r²SCAN run on orthorhombic holmium aluminate, calculated at 300 K finished: a-axis lattice thermal conductivity of a single 100 nm grain = 5.7 W m-1 K-1, intragranular κ_lat along the b axis (grain size 100 nm) = 7.0 W m-1 K-1, lattice thermal conductivity along the c axis within a single 100 nm grain = 6.3 W m-1 K-1
r2SCAN+U run on Ni(VO)2(PO4)2 (P21/c), at 300 K finished: a-axis lattice thermal conductivity of a single 100 nm grain = 4.8 W m-1 K-1, intragranular κ_lat along the b axis (grain size 100 nm) = 3.9 W m-1 K-1, lattice thermal conductivity along the c axis within a single 100 nm grain = 3.2 W m-1 K-1
r2SCAN+U run on iron antimonate (#65), calculated at 300 K finished: a-axis lattice thermal conductivity of a single 100 nm grain = 14 W m-1 K-1, intragranular κ_lat along the b axis (grain size 100 nm) = 11 W m-1 K-1, lattice thermal conductivity along the c axis within a single 100 nm grain = 25 W m-1 K-1
r2SCAN+rVV10 run on Cs₂CdTe₂ (#72), calculated at 300 K finished: a-axis lattice thermal conductivity of a single 100 nm grain = 0.40 W m-1 K-1, intragranular κ_lat along the b axis (grain size 100 nm) = 0.37 W m-1 K-1, lattice thermal conductivity along the c axis within a single 100 nm grain = 0.83 W m-1 K-1
r2SCAN+U run on MnV₂TeO₇ (#2), calculated at 600 K finished: a-axis lattice thermal conductivity of a single 100 nm grain = 2.6 W m-1 K-1, intragranular κ_lat along the b axis (grain size 100 nm) = 2.3 W m-1 K-1, lattice thermal conductivity along the c axis within a single 100 nm grain = 1.6 W m-1 K-1
r2SCAN+U run on Mn2FeGaO6 (P1), at 600 K finished: a-axis lattice thermal conductivity of a single 100 nm grain = 3.3 W m-1 K-1, intragranular κ_lat along the b axis (grain size 100 nm) = 3.2 W m-1 K-1, lattice thermal conductivity along the c axis within a single 100 nm grain = 3.5 W m-1 K-1
r2SCAN+U run on BaNi(SeO4)2 (R-3), at 300 K finished: a-axis lattice thermal conductivity of a single 100 nm grain = 2.5 W m-1 K-1, intragranular κ_lat along the b axis (grain size 100 nm) = 2.5 W m-1 K-1, lattice thermal conductivity along the c axis within a single 100 nm grain = 1.5 W m-1 K-1
r2SCAN+rVV10 run on FeTa₂S₆ (#8), calculated at 300 K finished: a-axis lattice thermal conductivity of a single 100 nm grain = 13 W m-1 K-1, intragranular κ_lat along the b axis (grain size 100 nm) = 12 W m-1 K-1, lattice thermal conductivity along the c axis within a single 100 nm grain = 2.0 W m-1 K-1
r²SCAN run on La₂TiS₅ (#62), calculated at 600 K finished: a-axis lattice thermal conductivity of a single 100 nm grain = 0.83 W m-1 K-1, intragranular κ_lat along the b axis (grain size 100 nm) = 1.4 W m-1 K-1, lattice thermal conductivity along the c axis within a single 100 nm grain = 0.91 W m-1 K-1
r²SCAN run on AgInSnS₄ (#74), calculated at 600 K finished: a-axis lattice thermal conductivity of a single 100 nm grain = 0.97 W m-1 K-1, intragranular κ_lat along the b axis (grain size 100 nm) = 0.83 W m-1 K-1, lattice thermal conductivity along the c axis within a single 100 nm grain = 0.92 W m-1 K-1
r²SCAN run on Sr₂PtSnO₆ (#14), calculated at 300 K finished: a-axis lattice thermal conductivity of a single 100 nm grain = 2.9 W m-1 K-1, intragranular κ_lat along the b axis (grain size 100 nm) = 2.8 W m-1 K-1, lattice thermal conductivity along the c axis within a single 100 nm grain = 2.9 W m-1 K-1
r2SCAN+rVV10 run on Au₂O(SeO₃)₂ (#32), calculated at 300 K finished: a-axis lattice thermal conductivity of a single 100 nm grain = 3.2 W m-1 K-1, intragranular κ_lat along the b axis (grain size 100 nm) = 2.9 W m-1 K-1, lattice thermal conductivity along the c axis within a single 100 nm grain = 1.0 W m-1 K-1
r2SCAN+rVV10 run on Sc2Te3 (R-3), at 300 K finished: a-axis lattice thermal conductivity of a single 100 nm grain = 2.4 W m-1 K-1, intragranular κ_lat along the b axis (grain size 100 nm) = 2.4 W m-1 K-1, lattice thermal conductivity along the c axis within a single 100 nm grain = 1.8 W m-1 K-1
r2SCAN+U run on FePdSbO₆ (#163), calculated at 600 K finished: a-axis lattice thermal conductivity of a single 100 nm grain = 4.8 W m-1 K-1, intragranular κ_lat along the b axis (grain size 100 nm) = 4.8 W m-1 K-1, lattice thermal conductivity along the c axis within a single 100 nm grain = 4.0 W m-1 K-1
r2SCAN+rVV10 run on Ge₃Te₂Se (#156), calculated at 600 K finished: a-axis lattice thermal conductivity of a single 100 nm grain = 1.2 W m-1 K-1, intragranular κ_lat along the b axis (grain size 100 nm) = 1.2 W m-1 K-1, lattice thermal conductivity along the c axis within a single 100 nm grain = 0.61 W m-1 K-1
r²SCAN run on NbSb₃O₈ (#7), calculated at 300 K finished: a-axis lattice thermal conductivity of a single 100 nm grain = 1.8 W m-1 K-1, intragranular κ_lat along the b axis (grain size 100 nm) = 2.7 W m-1 K-1, lattice thermal conductivity along the c axis within a single 100 nm grain = 2.3 W m-1 K-1
r2SCAN+rVV10 run on Sr₃EuCl₈ (#139), calculated at 300 K finished: a-axis lattice thermal conductivity of a single 100 nm grain = 2.0 W m-1 K-1, intragranular κ_lat along the b axis (grain size 100 nm) = 2.0 W m-1 K-1, lattice thermal conductivity along the c axis within a single 100 nm grain = 1.9 W m-1 K-1
r2SCAN+rVV10 run on Ba₂HgS₃ (#62), calculated at 300 K finished: a-axis lattice thermal conductivity of a single 100 nm grain = 0.84 W m-1 K-1, intragranular κ_lat along the b axis (grain size 100 nm) = 1.4 W m-1 K-1, lattice thermal conductivity along the c axis within a single 100 nm grain = 0.73 W m-1 K-1
r²SCAN run on Sr₂Ag(PO₄)₂ (#12), calculated at 300 K finished: a-axis lattice thermal conductivity of a single 100 nm grain = 1.9 W m-1 K-1, intragranular κ_lat along the b axis (grain size 100 nm) = 2.0 W m-1 K-1, lattice thermal conductivity along the c axis within a single 100 nm grain = 1.6 W m-1 K-1
r²SCAN run on Ca3Cu2O5 (Immm), at 300 K finished: a-axis lattice thermal conductivity of a single 100 nm grain = 6.6 W m-1 K-1, intragranular κ_lat along the b axis (grain size 100 nm) = 7.1 W m-1 K-1, lattice thermal conductivity along the c axis within a single 100 nm grain = 4.3 W m-1 K-1
r2SCAN+rVV10 run on L-SbOF (Pnma), at 300 K finished: a-axis lattice thermal conductivity of a single 100 nm grain = 0.92 W m-1 K-1, intragranular κ_lat along the b axis (grain size 100 nm) = 6.1 W m-1 K-1, lattice thermal conductivity along the c axis within a single 100 nm grain = 0.83 W m-1 K-1
r²SCAN run on CaZn₂F₆ (#162), calculated at 300 K finished: a-axis lattice thermal conductivity of a single 100 nm grain = 4.3 W m-1 K-1, intragranular κ_lat along the b axis (grain size 100 nm) = 4.3 W m-1 K-1, lattice thermal conductivity along the c axis within a single 100 nm grain = 3.1 W m-1 K-1
r²SCAN run on CaIr2P2 (P3221), at 600 K finished: a-axis lattice thermal conductivity of a single 100 nm grain = 1.4 W m-1 K-1, intragranular κ_lat along the b axis (grain size 100 nm) = 1.4 W m-1 K-1, lattice thermal conductivity along the c axis within a single 100 nm grain = 2.5 W m-1 K-1
r²SCAN run on Ba₂SrIn₂O₆ (#139), calculated at 300 K finished: a-axis lattice thermal conductivity of a single 100 nm grain = 2.3 W m-1 K-1, intragranular κ_lat along the b axis (grain size 100 nm) = 2.3 W m-1 K-1, lattice thermal conductivity along the c axis within a single 100 nm grain = 1.2 W m-1 K-1
r²SCAN run on Ca₂MnAs₂ (#36), calculated at 600 K finished: a-axis lattice thermal conductivity of a single 100 nm grain = 1.6 W m-1 K-1, intragranular κ_lat along the b axis (grain size 100 nm) = 0.97 W m-1 K-1, lattice thermal conductivity along the c axis within a single 100 nm grain = 1.3 W m-1 K-1
r²SCAN run on IrSi3As2 (P1), at 300 K finished: a-axis lattice thermal conductivity of a single 100 nm grain = 7.2 W m-1 K-1, intragranular κ_lat along the b axis (grain size 100 nm) = 8.3 W m-1 K-1, lattice thermal conductivity along the c axis within a single 100 nm grain = 6.2 W m-1 K-1
r2SCAN+U run on lithium manganese phosphate (#63), calculated at 600 K finished: a-axis lattice thermal conductivity of a single 100 nm grain = 2.9 W m-1 K-1, intragranular κ_lat along the b axis (grain size 100 nm) = 2.5 W m-1 K-1, lattice thermal conductivity along the c axis within a single 100 nm grain = 3.0 W m-1 K-1
r²SCAN run on BaP₁₀ (#36), calculated at 300 K finished: a-axis lattice thermal conductivity of a single 100 nm grain = 4.2 W m-1 K-1, intragranular κ_lat along the b axis (grain size 100 nm) = 0.56 W m-1 K-1, lattice thermal conductivity along the c axis within a single 100 nm grain = 1.4 W m-1 K-1
r²SCAN run on NaYMgWO6 (P21), at 300 K finished: a-axis lattice thermal conductivity of a single 100 nm grain = 3.1 W m-1 K-1, intragranular κ_lat along the b axis (grain size 100 nm) = 3.3 W m-1 K-1, lattice thermal conductivity along the c axis within a single 100 nm grain = 2.6 W m-1 K-1
r²SCAN run on K3Tl3SnO8 (R-3m), at 300 K finished: a-axis lattice thermal conductivity of a single 100 nm grain = 3.0 W m-1 K-1, intragranular κ_lat along the b axis (grain size 100 nm) = 3.0 W m-1 K-1, lattice thermal conductivity along the c axis within a single 100 nm grain = 1.3 W m-1 K-1
r²SCAN run on La₄O₄S₃ (#38), calculated at 600 K finished: a-axis lattice thermal conductivity of a single 100 nm grain = 2.5 W m-1 K-1, intragranular κ_lat along the b axis (grain size 100 nm) = 3.1 W m-1 K-1, lattice thermal conductivity along the c axis within a single 100 nm grain = 1.2 W m-1 K-1
r²SCAN run on La₂HfO₅ (#62), calculated at 300 K finished: a-axis lattice thermal conductivity of a single 100 nm grain = 2.3 W m-1 K-1, intragranular κ_lat along the b axis (grain size 100 nm) = 5.5 W m-1 K-1, lattice thermal conductivity along the c axis within a single 100 nm grain = 1.9 W m-1 K-1